Task: estimate the PET-OMAD-S (machine-learned potential) result for AlGaSc₂ (P4/mmm).
Answer: cell volume V 73.60 Å³, number of formula units Z 1 and volume per atom 18.40 Å³

Q: What does GGA-PBEsol give for LiF (Fm-3m)?
A: The cell volume is 64.40 Å³ and the number of formula units Z is 4.

Task: estimate the r²SCAN result for AsGa₂Sb (Cm).
Answer: cell volume 410.8 Å³ and number of formula units Z 4

Q: What does SevenNet-l3i5 (machine-learned potential) give for Al4HfC4 (P-3m1)?
A: The unit cell volume is 212.9 Å³ and the number of atoms in the cell is 18.

Task: estimate the rev-vdW-DF2 result for AuC₆F₅ (Cmcm).
Answer: conventional cell volume 628.9 Å³ and number of atoms in the cell 48

Task: estimate the r2SCAN+rVV10 result for KNaSb₂Se₄ (P1).
Answer: cell volume 483.5 Å³ and number of formula units Z 2

Q: What does r2SCAN+U give for CaF₄Ti (R3̄m)?
A: The cell volume (hexagonal axes) is 223.4 Å³ and the number of atoms in the cell is 18.

Task: estimate the r²SCAN result for GaNbO₄ (I4₁/a).
Answer: unit cell volume 241.0 Å³, number of atoms in the cell 24 and volume per atom 10.04 Å³

Task: estimate the GGA-PBE result for B2SbP (P-4m2).
Answer: unit cell volume (4 atoms) 58.98 Å³

Task: estimate the rMS-RPBEl result for NbRuCo4 (F-43m).
Answer: unit cell volume 293.1 Å³ and number of formula units Z 4

Task: estimate the r2SCAN+rVV10 result for C₁₁H₁₀N₂O₃ (P1̄).
Answer: unit-cell volume (52 atoms) 477.4 Å³

Task: estimate the GGA-PBEsol result for Nb.
Answer: unit cell volume 34.91 Å³ and number of atoms in the cell 2

Q: What does r2SCAN+rVV10 give for AlPSc (P4/nmm)?
A: The unit-cell volume (Z = 2) is 103.0 Å³.

Q: What does r2SCAN+U give for Cu₃F₁₂V₂ (P1̄)?
A: The volume of the conventional unit cell (17 atoms) is 199.1 Å³ and the volume per atom is 11.71 Å³.

Task: estimate the r²SCAN result for P₂S₈Zn₃ (C2).
Answer: unit cell volume 583.2 Å³ and number of atoms in the cell 26

Q: What does HSEsol give for CoPtTiZn (F4̄3m) (remark: not the ground state)?
A: The unit-cell volume (16 atoms) is 217.4 Å³.

Task: estimate the r²SCAN result for O₂Sc₅Tl₂ (P4/mmm).
Answer: volume of the conventional unit cell (Z = 1) 167.0 Å³

Q: What does DFT-LDA give for chalcopyrite MgSiN2 (I-42d)?
A: The cell volume V (16 atoms) is 165.8 Å³ and the volume per atom is 10.36 Å³.

Q: What does r²SCAN give for HfV4Mo (Cmmm)?
A: The cell volume is 180.7 Å³ and the number of atoms in the cell is 12.

Task: estimate the r²SCAN result for CaCo2O3 (Cmmm).
Answer: unit cell volume (Z = 2) 144.0 Å³

Task: estimate the DFT-LDA result for cristobalite-like GeSe2 (I-42d).
Answer: unit-cell volume 299.6 Å³, number of atoms in the cell 12 and volume per atom 24.97 Å³

Q: What does PET-OMAD-S (machine-learned potential) give for CaMgSe₂ (R3̄m)?
A: The volume of the unit cell (hexagonal axes) is 271.2 Å³ and the number of atoms in the cell is 12.

Q: What does r2SCAN+SOC give for Sb₂TiZr (R3̄m)?
A: The unit cell volume (hexagonal axes) is 280.2 Å³ and the number of formula units Z is 3.

Task: estimate the r²SCAN result for SSeSi (Pna2₁).
Answer: cell volume 291.5 Å³ and number of atoms in the cell 12

Task: estimate the r²SCAN result for Sc₄SeTe₂ (R3̄m).
Answer: volume of the conventional unit cell (hexagonal axes) 516.2 Å³ and number of atoms in the cell 21

Task: estimate the GGA-PBEsol result for Al₂MoRhRu₂ (P4mm).
Answer: unit-cell volume 81.23 Å³, number of atoms in the cell 6 and volume per atom 13.54 Å³

Q: What does HSE give for monoclinic BaBiO₃ (C2/m)?
A: The conventional cell volume is 328.5 Å³, the number of formula units Z is 4 and the volume per atom is 16.42 Å³.

Q: What does GGA-PBE give for wurtzite CdTe?
A: The unit cell volume is 143.7 Å³ and the number of formula units Z is 2.

Q: What does r²SCAN give for Br₅InRb₂ (P4/mmm)?
A: The conventional cell volume (8 atoms) is 314.3 Å³.

Q: What does r2SCAN+D4 give for Ba₅In₄S₇Te₄ (Imm2)?
A: The unit cell volume is 1276 Å³ and the number of formula units Z is 2.

Q: What does r²SCAN give for Mg5HgIn3Al (P4mm)?
A: The unit-cell volume (10 atoms) is 215.7 Å³ and the volume per atom is 21.57 Å³.

Task: estimate the r²SCAN result for In₇O₁₂Sn (R3̄).
Answer: unit cell volume (hexagonal axes, Z = 6) 1548 Å³